{"formula": "IrAl2", "sg": "Pnma", "xc": "r²SCAN", "bandgap calculated with spin–orbit coupling (SOC) [eV]": 0.00}
{"formula": "monoclinic SrHfV₂O₈", "sg": "C2/c, monoclinic", "xc": "r2SCAN+U", "bulk modulus K [GPa]": 58}
{"formula": "B1 ZnO", "case": "[111] axis strained uniaxially by -1.5%", "experiment": "unstrained ZnO (P63mc): band gap = 3.2 eV (bulk)", "xc": "HSE", "calculated minimum direct band gap [eV]": 3.919}
{"formula": "orthorhombic GeS₂F₁₂", "sg": "Pnnm, orthorhombic", "xc": "r2SCAN+rVV10", "electric field gradient Vzz at Ge [×10²¹ V/m²]": 1.44, "electric field gradient asymmetry η at the germanium nucleus": 0.08, "absolute value of eQV_zz/h at the germanium nucleus [MHz]": 6.82, "highest ν_NQR(Ge) [MHz]": 1.14, "electric field gradient Vzz at S [×10²¹ V/m²]": -21.9, "electric field gradient asymmetry η at the sulfur nucleus": 0.00}
{"formula": "tetragonal RuRh₃Zn₂", "sg": "P4/mmm, tetragonal", "xc": "r²SCAN", "Ru 4d PDOS at EF (states/eV/Ru atom)": 1.00, "Rh 4d PDOS at EF (states/eV/Rh atom)": 0.71, "Zn 3d PDOS at EF (states/eV/Zn atom)": 0.017}
{"formula": "monoclinic PbEuI₄", "sg": "C2/m, monoclinic", "xc": "r2SCAN+rVV10", "electron effective mass along the b axis [m0]": 0.24, "conduction-band effective mass at 4° from the normal to the (001) plane [m0]": 0.71, "effective mass of electrons at an angle of 4° to the crystallographic a axis [m0]": 1.8}
{"formula": "cubic Ba₂YbOsO₆", "sg": "Fm3̄m, cubic", "xc": "r²SCAN", "heat of formation [eV per atom]": -2.7}
{"formula": "tetragonal CuIn₂AsSe₂", "sg": "I4̄m2, tetragonal", "xc": "r2SCAN+rVV10", "heat of formation [eV per atom]": -0.5}
{"formula": "GaP(110)/rhombohedral MoS₂(0001) junction", "xc": "r2SCAN+rVV10", "separation work [J/m²]": 0.264, "shortest interatomic distance across the interface [Å]": 3.37, "interfacial dipole energy [eV]": -0.0798}
{"formula": "tetragonal Ba₂Zn₄InSi₃", "sg": "P4̄m2, tetragonal", "xc": "r²SCAN", "bulk modulus K [GPa]": 62}
{"formula": "trigonal ordered Hg₁.₅Cd₁.₅PCl₃", "sg": "P3̄m1, trigonal", "xc": "r2SCAN+rVV10", "mean Bader basin volume V_Bader of Hg [Å3]": 26.1, "mean Bader basin volume V_Bader of Cd [Å3]": 19.0, "mean Bader basin volume V_Bader of P [Å3]": 23.1, "mean Bader basin volume V_Bader of Cl [Å3]": 28.6}
{"formula": "Co3Mn3S8", "sg": "R-3m", "xc": "r²SCAN", "mean Bader basin volume V_Bader of Co [Å3]": 9.4, "mean Bader basin volume V_Bader of Mn [Å3]": 12.3, "mean Bader basin volume V_Bader of S [Å3]": 21.0}